Simulation summary

## Nb2Co2BaO8 [I4_1/acd]
r2SCAN+U results
magnetic moment: 0.00 μB per formula unit